Within r2SCAN with HSE06 band edges, a Li dopant on a Be site (Li_Be) in Na₂BeSiO₄ in P2₁/c (remark: further charges may be stable) is found to have a zero phonon line (electron capture at charge 0) of 4.42 eV, a relaxation energy (electron capture at charge 0) of 1.43 eV, a mean phonon energy (electron capture at charge 0) of 75 meV, a lower bound on the Huang Rhys factor (electron capture at charge 0) of 19.0, a classical barrier to nonradiative capture (electron capture at charge 0) of 1.56 eV and an emission peak if radiative (electron capture at charge 0) of 2.99 eV.

Within DFT-r2SCAN, Sr2LaRuO6 in P4/mmm is found to have a largest spin moment on one atom of 2.124 μB.

Within DFT-HSE06, the (100) surface of FeTi2O2(PO4)2 in P21/c (ending in half a plane of Fe over O, from the bulk band edges) is found to have a surface ionization energy of 6.85 eV.

SrZr4N6 in Cmcm (at 600 K) was studied in DFT-r2SCAN, where its median speed (heat carriers along the best direction) equals 2.7 km/s and its median lifetime (heat carriers along the best direction) equals 2.3 ps.

Within r2SCAN+rVV10, P4/mmm Ba2Nb5O9(001) on Fm-3m TaN(100) is found to have a work of separation of 1.33 J/m², a shortest distance across of 2.36 Å and a contact potential of -0.0513 eV.

Within DFT-r2SCAN, Ca2MnN3 in Cmce is found to have an electrons per atom (filled shells, Mn 3d) of 5.1, a band centre from the valence band top (filled shells, Mn 3d) of -4.12 eV, an electrons per atom (filled shells, N 2p) of 4.4 and a band centre from the valence band top (filled shells, N 2p) of -3.39 eV.

Within r2SCAN+rVV10, Ba₃AlSe₄Cl in Pnma is found to have an elastic constant (C44) of 23.3 GPa, an elastic constant (C55) of 16.3 GPa and an elastic constant (C66) of 13.6 GPa.

CdSiP2 in I-42d was studied in DFT-r2SCAN, where its mean electronic permittivity equals 9.60, its mean static permittivity equals 12.2, its mean polar phonon equals 41 meV and its mean phonon equals 33 meV.

Within DFT-r2SCAN, a configurationally random alloy of AgBi₀.₇₅In₀.₂₅Se₂ in R3̄m is found to have a mixing energy of -3.4 meV/atom, an interaction parameter of -0.073 eV per shared site, a density of 7.73 g/cm³ and a volume above Vegard's law of -0.2 %.

lithium amidoborane (LiBNH₅) in Pbca was studied in DFT-HSE06, where its calculated layer band gap equals 5.02 eV.

Within DFT-r2SCAN, zirconium vanadium sulfide (Zr₉V₄S) in Cmcm is found to have a log moment slope with log volume of 8.80 and a hydrostatic bulk modulus of 96.6 GPa.

Within DFT-HSE06, LiY2TaO6 in R3 is found to have a calculated least direct gap of 6.22 eV, a calculated band gap with spin-orbit coupling of 6.10 eV and a calculated least direct gap with spin-orbit coupling of 6.13 eV.